First-principles data

Compound, Symmetry, Functional, Result
ZnBeO2, Pna2_1, DFT-PBE, unit cell volume (Z = 4) 148.8 Å³; volume per atom 9.300 Å³
V4TiCN4, P3m1, DFT-PBE, cell volume (10 atoms) 89.90 Å³; volume per atom 8.990 Å³